We ran r2SCAN on InBiSe<sub>2</sub> in R3m and found that its CBM shift per unit temperature at 300 K excluding lattice expansion is -0.28 meV/K, its fixed-lattice zero-point renormalisation of the conduction band edge is -24 meV and its fixed-lattice ΔE<sub>CBM</sub>(300 K) is -95 meV. When perovskite GaYO<sub>3</sub> in Pnma is calculated with r2SCAN, the temperature derivative of the valence band maximum energy at 300 K without thermal expansion is 0.44 meV/K, the ZPR_v at fixed lattice constants is 296 meV and the electron–phonon renormalisation of the valence band maximum at 300 K with fixed lattice parameters is 364 meV. When chalcopyrite SnMgAs<sub>2</sub> in I-42d is calculated with r2SCAN, the temperature derivative of the valence band maximum energy at 300 K without thermal expansion is 0.20 meV/K, the ZPR_v at fixed lattice constants is 24 meV and the electron–phonon renormalisation of the valence band maximum at 300 K with fixed lattice parameters is 70 meV. When chalcopyrite CdSiAs2 in I-42d is calculated with r2SCAN, the CBM shift per unit temperature at 300 K excluding lattice expansion is -0.13 meV/K, the fixed-lattice zero-point renormalisation of the conduction band edge is -20 meV and the fixed-lattice ΔE<sub>CBM</sub>(300 K) is -47 meV.